Calculated properties

Holes in Na3AlF6 in Immm was studied in r2SCAN with spin–orbit coupling, where its maximum PF/τ at 300 K equals 29 ×10¹⁰ W/(m K² s), its maximum PF/τ at 600 K equals 36 ×10¹⁰ W/(m K² s) and its maximum PF/τ at 900 K equals 35 ×10¹⁰ W/(m K² s).
Negative charge carriers (e⁻) in AgGaSiO<sub>4</sub> in #82 was studied in HSE06 with spin–orbit coupling, where its maximum PF/τ at 300 K equals 2.7 ×10¹⁰ W/(m K² s), its maximum PF/τ at 600 K equals 7.4 ×10¹⁰ W/(m K² s) and its maximum PF/τ at 900 K equals 13 ×10¹⁰ W/(m K² s).
Negative charge carriers (e⁻) in TlTbS<sub>2</sub> in #166 was studied in hybrid DFT (HSE06), where its maximum PF/τ at 300 K with a Seebeck coefficient of at least 100 μV/K in magnitude equals 17 ×10¹⁰ W/(m K² s).
Negative charge carriers (e⁻) in PbPdF<sub>4</sub> in #140 was studied in HSE06 with spin–orbit coupling, where its maximum PF/τ at 300 K equals 4.4 ×10¹⁰ W/(m K² s), its maximum PF/τ at 600 K equals 15 ×10¹⁰ W/(m K² s) and its maximum PF/τ at 900 K equals 27 ×10¹⁰ W/(m K² s).
Within hybrid DFT (HSE06), holes in KDyS2 in R-3m is found to have a maximum PF/τ at 300 K of 11 ×10¹⁰ W/(m K² s), a maximum PF/τ at 600 K of 26 ×10¹⁰ W/(m K² s) and a maximum PF/τ at 900 K of 45 ×10¹⁰ W/(m K² s).
Negative charge carriers (e⁻) in wurtzite-derived beta-copper gallium oxide was studied in r2SCAN with spin–orbit coupling (remark: The undoped crystal's own electrons and holes change the coefficient by 10 μV/K or more up to 10¹⁹ per cm³ at 600 K and up to 10¹⁹ at 900 K, and the second set's often at heavier doping and lower temperature too. Those values hang on the gap, and on giving electrons and holes the same relaxation time. r2SCAN usually makes a gap too narrow. HSE06 gives these bands a gap of 1.53 eV), where its maximum PF/τ at 300 K equals 4.5 ×10¹⁰ W/(m K² s), its maximum PF/τ at 600 K equals 12 ×10¹⁰ W/(m K² s) and its maximum PF/τ at 900 K equals 21 ×10¹⁰ W/(m K² s).
Within HSE06 with spin–orbit coupling, hole transport in Ca<sub>2</sub>Hf<sub>7</sub>O<sub>16</sub> in #148 is found to have a maximum PF/τ at 300 K of 6.9 ×10¹⁰ W/(m K² s), a maximum PF/τ at 600 K of 12 ×10¹⁰ W/(m K² s) and a maximum PF/τ at 900 K of 16 ×10¹⁰ W/(m K² s).
Hole transport in Y<sub>3</sub>AlO<sub>6</sub> in #148 was studied in HSE06 with spin–orbit coupling, where its maximum PF/τ at 300 K equals 17 ×10¹⁰ W/(m K² s), its maximum PF/τ at 600 K equals 25 ×10¹⁰ W/(m K² s) and its maximum PF/τ at 900 K equals 29 ×10¹⁰ W/(m K² s).
Hole transport in ordered Rb<sub>0.5</sub>Na<sub>0.5</sub>Li<sub>3</sub>SiO<sub>4</sub> in #12 was studied in r2SCAN with spin–orbit coupling (remark: The holes are so heavy that they may hop rather than move in bands, which the calculation assumes), where its maximum PF/τ at 300 K equals 6.4 ×10¹⁰ W/(m K² s), its maximum PF/τ at 600 K equals 7.3 ×10¹⁰ W/(m K² s) and its maximum PF/τ at 900 K equals 7.7 ×10¹⁰ W/(m K² s).
Negative charge carriers (e⁻) in thallium tetrafluoroborate in #62 was studied in HSE06 with spin–orbit coupling, where its maximum PF/τ at 600 K equals 23 ×10¹⁰ W/(m K² s) and its maximum PF/τ at 900 K equals 31 ×10¹⁰ W/(m K² s).
Electrons in BaCa(CO3)2 in P321 was studied in HSE06 with spin–orbit coupling, where its maximum PF/τ at 300 K equals 4.1 ×10¹⁰ W/(m K² s), its maximum PF/τ at 600 K equals 11 ×10¹⁰ W/(m K² s) and its maximum PF/τ at 900 K equals 16 ×10¹⁰ W/(m K² s).
Within r2SCAN with spin–orbit coupling, electrons in Sn2B2O5 in P1 is found to have a maximum PF/τ at 300 K of 5.7 ×10¹⁰ W/(m K² s), a maximum PF/τ at 600 K of 15 ×10¹⁰ W/(m K² s) and a maximum PF/τ at 900 K of 21 ×10¹⁰ W/(m K² s).
Negative charge carriers (e⁻) in CaSc<sub>2</sub>TiO<sub>6</sub> in #146 was studied in HSE06 with spin–orbit coupling (remark: The electrons are so heavy that they may hop rather than move in bands, which the calculation assumes), where its maximum PF/τ at 300 K equals 18 ×10¹⁰ W/(m K² s), its maximum PF/τ at 600 K equals 20 ×10¹⁰ W/(m K² s) and its maximum PF/τ at 900 K equals 18 ×10¹⁰ W/(m K² s).
Hole transport in Ca<sub>5</sub>Ga<sub>6</sub>O<sub>14</sub> in #36 was studied in HSE06 with spin–orbit coupling, where its maximum PF/τ at 300 K equals 10 ×10¹⁰ W/(m K² s), its maximum PF/τ at 600 K equals 10 ×10¹⁰ W/(m K² s) and its maximum PF/τ at 900 K equals 9.8 ×10¹⁰ W/(m K² s).
Within r2SCAN with spin–orbit coupling, hole transport in cubic perovskite cesium calcium bromide in #221 is found to have a maximum PF/τ at 300 K of 18 ×10¹⁰ W/(m K² s), a maximum PF/τ at 600 K of 38 ×10¹⁰ W/(m K² s) and a maximum PF/τ at 900 K of 49 ×10¹⁰ W/(m K² s).
Within HSE06 with spin–orbit coupling, electrons in RhTaO4 in I41md is found to have a maximum PF/τ at 300 K of 10 ×10¹⁰ W/(m K² s), a maximum PF/τ at 600 K of 24 ×10¹⁰ W/(m K² s) and a maximum PF/τ at 900 K of 32 ×10¹⁰ W/(m K² s).
Within HSE06 with spin–orbit coupling, negative charge carriers (e⁻) in Ca<sub>3</sub>P<sub>6</sub>O<sub>6</sub>N<sub>8</sub> in #147 is found to have a maximum PF/τ at 300 K of 4.5 ×10¹⁰ W/(m K² s), a maximum PF/τ at 600 K of 11 ×10¹⁰ W/(m K² s) and a maximum PF/τ at 900 K of 16 ×10¹⁰ W/(m K² s).
Holes in cubic Ba2BiTaO6 in Fm-3m was studied in r2SCAN with spin–orbit coupling, where its maximum PF/τ at 600 K with a Seebeck coefficient of at least 100 μV/K in magnitude equals 28 ×10¹⁰ W/(m K² s).
Within HSE06 with spin–orbit coupling, negative charge carriers (e⁻) in ordered CuIn<sub>0.5</sub>Ga<sub>0.5</sub>Te<sub>2</sub> in #121 is found to have a maximum PF/τ at 300 K of 4.4 ×10¹⁰ W/(m K² s), a maximum PF/τ at 600 K of 13 ×10¹⁰ W/(m K² s) and a maximum PF/τ at 900 K of 24 ×10¹⁰ W/(m K² s).
Holes in AgCuIn2S4 in I-42m was studied in r2SCAN with spin–orbit coupling (remark: The undoped crystal's own electrons and holes change the coefficient by 10 μV/K or more up to 10¹⁹ per cm³ at 600 K and up to 10²⁰ at 900 K, and the second set's often at heavier doping and lower temperature too. Those values, of which some even have their sign reversed, hang on the gap, and on giving electrons and holes the same relaxation time. r2SCAN usually makes a gap too narrow. HSE06 gives these bands a gap of 1.09 eV), where its maximum PF/τ at 300 K with a Seebeck coefficient of at least 100 μV/K in magnitude equals 12 ×10¹⁰ W/(m K² s).
Hole transport in yttrium dititanate in #12 was studied in HSE06 with spin–orbit coupling, where its maximum PF/τ at 300 K equals 14 ×10¹⁰ W/(m K² s), its maximum PF/τ at 600 K equals 26 ×10¹⁰ W/(m K² s) and its maximum PF/τ at 900 K equals 31 ×10¹⁰ W/(m K² s).
Within r2SCAN with spin–orbit coupling, hole transport in Sr<sub>2</sub>P<sub>4</sub>O<sub>12</sub>·6H<sub>2</sub>O in #2 (remark: The holes are so heavy that they may hop rather than move in bands, which the calculation assumes) is found to have a maximum PF/τ at 300 K of 3.5 ×10¹⁰ W/(m K² s), a maximum PF/τ at 600 K of 3.9 ×10¹⁰ W/(m K² s) and a maximum PF/τ at 900 K of 4.0 ×10¹⁰ W/(m K² s).
Electrons in NaCdSb in Pnma was studied in r2SCAN with spin–orbit coupling (remark: The undoped crystal's own electrons and holes change the coefficient by 10 μV/K or more up to 10¹⁹ per cm³ at 600 K and up to 10¹⁹ at 900 K, and the second set's often at heavier doping and lower temperature too. Those values hang on the gap, and on giving electrons and holes the same relaxation time. r2SCAN usually makes a gap too narrow. HSE06 gives these bands a gap of 0.43 eV), where its maximum PF/τ at 600 K equals 26 ×10¹⁰ W/(m K² s) and its maximum PF/τ at 900 K equals 55 ×10¹⁰ W/(m K² s).
Negative charge carriers (e⁻) in ordered In<sub>0.125</sub>Ga<sub>0.875</sub>As in #216 was studied in HSE06 with spin–orbit coupling, where its maximum PF/τ at 300 K equals 1.2 ×10¹⁰ W/(m K² s), its maximum PF/τ at 600 K equals 8.8 ×10¹⁰ W/(m K² s) and its maximum PF/τ at 900 K equals 24 ×10¹⁰ W/(m K² s).